{"formula": "ZnSnN2", "sg": "P-4m2", "case": "temperature: 300", "xc": "Boltzmann equation in r²SCAN+rVV10", "average κ_lat (r2SCAN+vdW, 300 K) [W/m·K]": 66.2, "κ_lat along the lowest-conductivity axis (T = 300 K, BTE, r²SCAN) [W/m·K]": 57.46, "κ_L,max/κ_L,min at room temperature (r2SCAN, BTE)": 1.23, "mean phonon Γ/ω at room temperature (r2SCAN BTE) [%]": 0.34, "off-diagonal fraction κ_OD/κ_L at room temperature (BTE, r2SCAN) [%]": 0.12}
{"formula": "LiGa(NH2)4", "sg": "P2_1", "xc": "r²SCAN+rVV10", "E_exfol [meV/Å²]": 15.4, "layer exfoliation energy (ΔE_exf) [meV atom⁻¹]": 23, "ionization potential of the 2D sheet [eV]": 4.90, "monolayer electron affinity [eV]": 1.11}
{"formula": "NiSi2 on GaP(001)", "xc": "r²SCAN", "specific interfacial energy [J/m2]": 0.370}
{"formula": "LiYB4H16", "sg": "P-42m", "case": "neutral H vacancy (V_H) (site 1 of 3), 44 atoms per supercell", "xc": "GW (G0W0 from r²SCAN)", "calculated occupied-unoccupied gap [eV]": 3.992}